DFT results

When monoclinic PNO [Cc] is calculated with PET-MAD-S 1.6 (machine-learned potential), the unit cell volume (Z = 4) is 151.0 Å³.
When rock-salt lead monotelluride is calculated with PBE, the unit cell volume (Z = 4) is 286.8 Å³.
We ran r2SCAN on trigonal Nb₃Mo₂Ru [P-3m1] and found that its unit cell volume is 98.16 Å³ and its number of atoms in the cell is 6.
We ran r2SCAN on cubic Dy₃Cu₃Sb₄ [I-43d] and found that its unit cell volume is 867.2 Å³, its number of atoms in the cell is 40 and its volume per atom is 21.68 Å³.